Crystal; Space group; Method; Result; lab value
BaSr2CdBr8; P2/m; r2SCAN+rVV10 shifted to the HSE06 gap; "refractive index n (λ → ∞) 1.78; electronic contribution to the dielectric constant 3.18; n(589 nm) 1.82; Δn (long-wavelength limit) 0.026; birefringence at a wavelength of 589 nm 0.027; reciprocal dispersive power 31"; -
TiCsF5; Immm; r2SCAN shifted to the HSE06 gap; "refractive index n (λ → ∞) 1.45; electronic contribution to the dielectric constant 2.10; n(589 nm) 1.46; Δn (long-wavelength limit) 0.073; birefringence at a wavelength of 589 nm 0.078; reciprocal dispersive power 50"; -
Mg2SiO4; Cmc2_1; r2SCAN shifted to the HSE06 gap; "refractive index n (λ → ∞) 1.72; electronic contribution to the dielectric constant 2.95; n(589 nm) 1.73; Δn (long-wavelength limit) 0.024; birefringence at a wavelength of 589 nm 0.024; reciprocal dispersive power 83"; "Mg2SiO4 (forsterite, Pnma): size of the birefringence 0.035 (at 589 nm, gamma minus alpha); Mg2SiO4 (olivine): refractive index 1.651 (at 589 nm, mean index)"
Ag2HF3; P-1; r2SCAN shifted to the HSE06 gap; "refractive index n (λ → ∞) 1.73; electronic contribution to the dielectric constant 3.00; n(589 nm) 1.77; Δn (long-wavelength limit) 0.089; birefringence at a wavelength of 589 nm 0.104; photon energy hν at the 1 per micron onset of direct absorption 3.20 eV"; -
Pu2TlRb3Se6; C2/m; r2SCAN+rVV10 shifted to the HSE06 gap; "refractive index n (λ → ∞) 2.89; electronic contribution to the dielectric constant 8.37; n(589 nm) 2.39; Δn (long-wavelength limit) 0.792; birefringence at a wavelength of 589 nm 0.499; photon energy hν at the 1 per micron onset of direct absorption 0.66 eV"; -
half-Heusler RhTiSb; F-43m; r2SCAN shifted to the HSE06 gap; "refractive index n (λ → ∞) 3.92; electronic contribution to the dielectric constant 15.4; n(589 nm) 4.97; photon energy hν at the 1 per micron onset of direct absorption 2.39 eV; calculated E_onset − E_g 0.91 eV; photon energy hν at the 10 per micron onset of direct absorption 2.45 eV"; -
C14H13N2O6V; P-1; r2SCAN+rVV10 shifted to the HSE06 gap; "refractive index n (λ → ∞) 1.98; electronic contribution to the dielectric constant 3.93; n(589 nm) 2.23; Δn (long-wavelength limit) 0.690; birefringence at a wavelength of 589 nm 1.114; photon energy hν at the 1 per micron onset of direct absorption 2.16 eV"; -
BiCdSrI; R-3m; r2SCAN+rVV10 shifted to the HSE06 gap; "refractive index n (λ → ∞) 3.06; electronic contribution to the dielectric constant 9.37; n(589 nm) 3.19; Δn (long-wavelength limit) 0.420; birefringence at a wavelength of 589 nm 0.120; photon energy hν at the 1 per micron onset of direct absorption 0.97 eV"; -
WAcO4F; C2/m; r2SCAN shifted to the HSE06 gap; "refractive index n (λ → ∞) 1.71; electronic contribution to the dielectric constant 2.93; n(589 nm) 1.74; Δn (long-wavelength limit) 0.052; birefringence at a wavelength of 589 nm 0.055; reciprocal dispersive power 43"; -
PdTe2O5; C2/c; r2SCAN+rVV10 shifted to the HSE06 gap; "refractive index n (λ → ∞) 2.25; electronic contribution to the dielectric constant 5.06; n(589 nm) 2.35; Δn (long-wavelength limit) 0.038; birefringence at a wavelength of 589 nm 0.024; photon energy hν at the 1 per micron onset of direct absorption 2.96 eV"; -
Tl2B12H12; Fm-3; r2SCAN shifted to the HSE06 gap with spin–orbit coupling; "refractive index n (λ → ∞) 1.88; electronic contribution to the dielectric constant 3.54; n(589 nm) 1.93; reciprocal dispersive power 27; photon energy hν at the 1 per micron onset of direct absorption 5.06 eV; calculated E_onset − E_g 0.41 eV"; -
half-Heusler TiNiPb; F-43m; r2SCAN shifted to the HSE06 gap; "refractive index n (λ → ∞) 4.71; electronic contribution to the dielectric constant 22.2; n(589 nm) 5.22; photon energy hν at the 1 per micron onset of direct absorption 1.49 eV; calculated E_onset − E_g 1.04 eV; photon energy hν at the 10 per micron onset of direct absorption 1.49 eV"; -
PuCdCl6; C2/m; r2SCAN+rVV10 shifted to the HSE06 gap; "refractive index n (λ → ∞) 1.90; electronic contribution to the dielectric constant 3.60; n(589 nm) 1.97; Δn (long-wavelength limit) 0.108; birefringence at a wavelength of 589 nm 0.157; photon energy hν at the 1 per micron onset of direct absorption 2.63 eV"; -
CaZn7O8; P3m1; r2SCAN shifted to the HSE06 gap; "refractive index n (λ → ∞) 1.92; electronic contribution to the dielectric constant 3.67; n(589 nm) 1.99; Δn (long-wavelength limit) 0.007; birefringence at a wavelength of 589 nm 0.009; reciprocal dispersive power 11"; -
AmO2F2; R-3m; r2SCAN+rVV10 shifted to the HSE06 gap; "refractive index n (λ → ∞) 1.77; electronic contribution to the dielectric constant 3.12; n(589 nm) 1.79; Δn (long-wavelength limit) 0.477; birefringence at a wavelength of 589 nm 0.498; reciprocal dispersive power 44"; -
SrCeCuSeS2; Cmcm; r2SCAN shifted to the HSE06 gap; "refractive index n (λ → ∞) 2.28; electronic contribution to the dielectric constant 5.20; n(589 nm) 2.37; Δn (long-wavelength limit) 0.093; birefringence at a wavelength of 589 nm 0.118; photon energy hν at the 1 per micron onset of direct absorption 2.83 eV"; -